First-principles data

With r²SCAN, we obtain for Ni5AlP (space group P4/mmm) an elastic tensor component C11 of 314 GPa, an elastic tensor component C12 of 161 GPa, an elastic tensor component C13 of 145 GPa, an elastic tensor component C33 of 325 GPa, an elastic tensor component C44 of 115 GPa and an elastic tensor component C66 of 132 GPa. Calculations on Ca2Pd3Ge (space group R-3m) with r²SCAN yield a pressure dependence ∂ν_i/∂P of the highest-frequency vibration of 6.3 cm-1/GPa, a Gruneisen parameter of the highest phonon mode of 2.63, a minimum mode Grüneisen parameter for frequencies at or above 50 cm-1 of 0.9 and a bulk modulus of 99 GPa. With r2SCAN shifted to the HSE06 gap with spin–orbit coupling, we obtain for KCaI3 (space group Cmcm) a n (E ∥ a, λ = 589 nm) of 1.93, a refractive index at 589 nm for light polarized along b of 1.92 and an index of refraction along c at a wavelength of 589 nm of 1.93. With r2SCAN+rVV10, we obtain for TaSbS4 (space group P2/m) a tantalum 5d occupation number per atom of 3.5, an antimony 5s occupation number per atom of 1.8, a mean energy of the filled antimony 5s states measured from the Fermi level of -8.79 eV, an antimony 5p occupation number per atom of 2.3, a sulfur 3p occupation number per atom of 4.5 and a mean energy of the filled sulfur 3p states measured from the Fermi level of -3.51 eV. Calculations on ordered Hf2.5Zr0.5Ru2 (space group P4/mmm) with r²SCAN yield an optical absorption per unit volume of a small spherical particle in water between 400 and 700 nm of 12 μm²/μm³ and an optical absorption per unit volume of a small spherical particle in water between 700 and 1350 nm of 4.8 μm²/μm³. With r²SCAN, we obtain for Zn(OH)F (space group Pnma) (temperature: 300 K) a phonon frequency at which cumulative κ_lat reaches 50% of the total of 63 cm^-1 and a phonon frequency at which cumulative κ_lat reaches 90% of the total of 173 cm^-1. Calculations on Sc3RhGa5 (space group Amm2) with r²SCAN yield a gallium 4p occupation number per atom of 2.4 and a mean energy of the filled gallium 4p states measured from the Fermi level of -3.13 eV. With r2SCAN-L, we obtain for SrAg2SeTe (space group P3m1) (+3% (10-10) biaxial strain, out-of-plane dimension fixed) a theoretical smallest direct gap of 0.577 eV. With r2SCAN+rVV10 with HSE06 band edges, we obtain for P63/mmc MnTe(10-10) on P63mc CdS(10-10) a valence band lineup (MnTe measured from CdS) of 1.72 eV and a conduction band lineup (MnTe measured from CdS) of 0.595 eV. Calculations on MgGdSc2Pt2 (space group C2/m) with HSE12s yield a density of states N(E) averaged over approximately E_F ± 0.4 eV of 0.599 states/eV per atom, a DOS spin polarization near E_F of -3.04 % and a largest single-site spin moment (m_max) of 7.224 μB. With OFR2, we obtain for TaWCoRu5 (space group Immm) an enthalpy of formation of -0.1 eV/atom. Calculations on EuMg2Ge2 (space group I4/mmm) with PBEsol yield an enthalpy of formation of -0.5 eV/atom.